At the r²SCAN+D3(BJ) level, Cd2Rb2S4Sr in C2/m shows a cell volume of 507.5 Å³, a number of formula units Z of 2 and a volume per atom of 28.19 Å³.